{"formula": "CeHfF7", "sg": "P21", "xc": "r2SCAN+U", "nearest neighbours (Hf–F) [Å]": 2.00, "nearest neighbours (Ce–F) [Å]": 2.28}
{"formula": "IrIn2BiO8", "sg": "#65", "case": "(010) facet, 6.9-Å-thick slab", "xc": "r²SCAN", "remark": "not the ground state", "surface ionization energy [eV]": 6.7}
{"formula": "HfCoGe2", "sg": "#129", "case": "(101) facet, 10.4-Å-thick slab", "xc": "r²SCAN", "mean distance to the nearest neighbour [Å]": 2.480, "distance between the film's outermost nuclei [Å]": 9.899, "shortest distance between two atoms [Å]": 2.227}
{"formula": "Cu2SiO3", "sg": "#36", "xc": "GGA-PBEsol", "static dielectric constant": 6}
{"formula": "Pb6Zn4Se4TeS5", "sg": "#6", "xc": "GGA-PBEsol", "hole mass (harmonic mean over directions) [m_e]": 0.426}
{"formula": "TlPb3Br7", "sg": "C2/m", "xc": "r2SCAN+rVV10", "distance to the next valence band [eV]": 0.18}
{"formula": "Ta3Te2Se4", "sg": "P-6m2", "xc": "r2SCAN+rVV10", "log moment slope with log volume": 0.87, "hydrostatic bulk modulus [GPa]": 30.6}
{"formula": "Zr3NbC4", "sg": "#166", "xc": "r²SCAN", "computed band gap [eV]": 0.0}
{"formula": "Fe4RuAl5", "sg": "P4/mmm", "xc": "r²SCAN", "formation energy [eV per atom]": -0.3}
{"formula": "amorphous (HfO2)0.86(TiO2)0.14", "xc": "r2SCAN with HSE06's shift", "remark": "a learned potential made the glass", "computed Tauc gap [eV]": 4.240, "refractive index at 633 nm": 2.151}
{"formula": "HoIrSi3", "sg": "I4mm", "xc": "r²SCAN", "remark": "4f levels left out", "computed band gap with spin-orbit coupling [eV]": 0.00}
{"formula": "Zr5Si3 on 4H-SiC(0001)", "xc": "r²SCAN", "interface energy [J/m²]": 1.73}
{"formula": "wurtzite InSb", "sg": "#186", "xc": "r2SCAN+rVV10", "rms displacement along one axis at 298 K (In) [Å]": 0.127, "rms displacement along one axis at 298 K (Sb) [Å]": 0.117}
{"formula": "Ta4Mo3Ir", "sg": "#47", "xc": "GGA-PBEsol", "formation energy [eV per atom]": -0.3}
{"formula": "EuGdRuH6", "sg": "#216", "xc": "r²SCAN", "site moments (Eu) [μB]": 6.71, "site moments (Gd) [μB]": 7.11, "site moments (Ru) [μB]": 0.07}
{"formula": "BaScZn2", "sg": "#123", "case": "(110) facet, 5.0-Å-thick slab", "xc": "r²SCAN", "surface energy [J/m²]": 0.7}
{"formula": "cubic BP(111)B/antifluorite Li2O(111) interface", "xc": "r2SCAN+rVV10", "work of separation [J/m²]": 1.96, "shortest distance across [Å]": 1.38, "interface dipole [eV]": 4.34}
{"formula": "Tb2SiO4Se", "sg": "#57", "case": "absolute temperature 300 K", "xc": "r²SCAN", "median free path (heat carriers) [nm]": 16, "median speed (heat carriers) [km/s]": 2.2, "median lifetime (heat carriers) [ps]": 8.5}
{"formula": "CuCdAlS3", "sg": "#8", "case": "biaxially strained by -1% in the (001) plane", "xc": "r²SCAN", "lowest optical phonon at the zone centre (negative if imaginary) [cm⁻¹]": 58.47}
{"formula": "HgZnTe2", "sg": "Pmn21", "xc": "HSE06 + SOC", "undoped Seebeck coefficient (600 K) [μV/K]": -420, "undoped Seebeck coefficient (900 K) [μV/K]": -277}
{"formula": "Ti4NbMoAl2", "sg": "Amm2", "xc": "r²SCAN", "volume [Å³ per atom]": 16}
{"formula": "cubic MgAl2O4(110)/orthorhombic LaFeO3(100) interface", "xc": "r2SCAN+rVV10", "work of separation [J/m²]": 2.93, "shortest distance across [Å]": 1.82, "interface dipole [eV]": 0.629}
{"formula": "Au5Zn4Bi", "sg": "#123", "xc": "r²SCAN", "resistivity times mean free path along worst axis [×10⁻¹⁶ Ω m²]": 16.4}
{"formula": "Tl2UO2Cl4", "sg": "#12", "xc": "r2SCAN+rVV10", "energy above hull [meV/atom]": 0.0, "cohesive energy [eV/atom]": 4.44, "density [g/cm³]": 6.14, "formation energy with spin-orbit coupling [eV/atom]": -2.005}
{"formula": "HfTiNb14", "sg": "Cmmm", "xc": "r²SCAN", "interband ε2 (0.5 eV)": 127, "interband ε2 (0.75 eV)": 59, "interband ε2 (1 eV)": 28, "interband ε2 (1.25 eV)": 20, "interband ε2 (1.5 eV)": 16, "interband ε2 (2 eV)": 15}
{"formula": "Nb2VRh", "sg": "#40", "xc": "r²SCAN", "shear modulus [GPa]": 95.5, "Young's modulus [GPa]": 250, "Poisson ratio": 0.31, "density [g/cm³]": 8.88, "hydrostatic bulk modulus [GPa]": 216, "universal anisotropy index": 0.50}
{"formula": "BaZn2O3", "sg": "#71", "case": "N at the O position (N_O), Wyckoff site 4j, x = 0.5, y = 0, z = 0.21, optimal growth conditions for forming the defect", "xc": "r2SCAN with HSE06 band edges", "remark": "further charges may be stable", "formation energy with Fermi level in mid gap [eV]": 2.21}
{"formula": "Tb3NiSi2", "sg": "#62", "xc": "r²SCAN", "volume [Å³ per atom]": 22}
{"formula": "LiBiMgBr6", "sg": "#163", "xc": "r2SCAN+rVV10", "field gradient Vzz (Br) [×10²¹ V/m²]": -21.4, "field gradient's asymmetry (Br)": 0.74, "quadrupole coupling size (Br) [MHz]": 160, "highest NQR line (Br) [MHz]": 86.8}
{"formula": "CaY2ZrO6", "sg": "#146", "case": "Zr vacancy (V_Zr), in the growth environment that most promotes this defect", "xc": "r2SCAN with HSE06 band edges", "formation energy with Fermi level at valence band top (charge -3) [eV]": 12.71, "formation energy with Fermi level at valence band top (charge -4) [eV]": 15.22}
{"formula": "Sr2ZnCoO2S2", "sg": "P3m1", "xc": "r²SCAN", "nearest neighbours (Co–O) [Å]": 1.85, "nearest neighbours (Zn–O) [Å]": 1.88, "nearest neighbours (Co–S) [Å]": 2.37, "nearest neighbours (Sr–O) [Å]": 2.39, "nearest neighbours (Zn–S) [Å]": 2.42}
{"formula": "δ-Ni2Si(100)/orthorhombic LiB3O5(100) interface", "xc": "r2SCAN+rVV10", "remark": "this method failed a lab check: work of separation", "work of separation [J/m²]": 0.58}